First-principles data

CsMnP (P4/nmm), at 300 K | r2SCAN+rVV10 | κL along a in a single 100 nm grain 3.5 W/m-K | phonon thermal conductivity in the b direction inside one 100 nm grain 3.5 W/m-K | κL along c in a single 100 nm grain 0.84 W/m-K
CrKCs2F6 (Fm-3m, #225) | r2SCAN+U | energy offset ΔE to the next same-spin valence band 0.00 eV | separation of the valence-band edges of the two spin channels 2.27 eV
PbN3Cl (P21/m), +2.4% uniaxial strain along [001] | PBEsol | total (electronic + ionic) dielectric constant 37
Ta2Fe4O9 (Cc, #9) | r2SCAN+U | volume 11 Å^3/atom
RbMnF4 (P21/c) | r2SCAN+U | highest lattice vibrational frequency 701 1/cm | highest zone-centre LO frequency 695 1/cm | phonon band center 248 1/cm | TD derived from the average phonon frequency 476 K | largest gap in the vibrational density of states (VDOS) 48 1/cm | zero-point energy 46.2 meV/atom
Bi2HoO4Cl (P4/mmm, #123), at 600 K | r2SCAN | median group speed of heat-carrying modes in the direction of best heat conduction 2.1 km s⁻¹ | median heat-carrier lifetime in the most thermally conductive direction 5.3 ps
MoPd2Au (P4/mmm) | r2SCAN | plasma frequency 6.39 eV | root-mean-square Fermi velocity 6.67 ×10⁵ m/s | ρ0 × λ 8.79 ×10⁻¹⁶ Ω m² | smallest principal plasma frequency 5.02 eV | ħω_p (max) 6.97 eV | ρλ product along the best axis 7.41 ×10⁻¹⁶ Ω m²
ScTi2Sn (Cmcm) | r2SCAN | modulus of elasticity in shear 53.5 GPa | E 135 GPa | Poisson's ratio 0.26 | calculated density 5.25 g/cm^3 | B 92.9 GPa | universal anisotropy index A^U 1.1
Mn3MgO7 (R-3, #148), at 600 K | r2SCAN+U | median mean free path of heat-carrying phonons 59 nm | thermal-conductivity-weighted median phonon group velocity 4.7 km s⁻¹ | median phonon lifetime (heat-carrying modes) 11 ps
Mg2SeTe (P4/mmm) | r2SCAN | calculated density 4.516 g/cm^3 | average distance from each atom to its closest neighbor 2.856 Å | unit-cell parameter a 4.054 Å | unit-cell parameter c 5.711 Å | shortest Mg–X distance (X any atom) 2.856 Å
AgPtCa4 (P4/mmm, #123) | r2SCAN | R(450 nm) 69 % | R(550 nm) 79 % | R(633 nm) 72 % | R(650 nm) 71 %
Al2ZnS4 (Fd-3m, #227) | HSE06 | calculated Eg^dir 3.46 eV